DFT results

| formula | symmetry | functional | remark | result |
|---|---|---|---|---|
| triclinic Hg5CdS2Se4 | P1 | DFT-HSE06 | doubtful: it includes the strain energy of another functional's geometry | enthalpy of mixing ΔH_mix from the Cc end members Cd3SSe2 and Hg3SSe2 0.004 meV/atom |
| orthorhombic Ag2Au5Al intermetallic | Pbam | DFT-r2SCAN | - | average Ag Bader charge 0.25 e; average Au Bader charge -0.48 e; average Al Bader charge 1.92 e |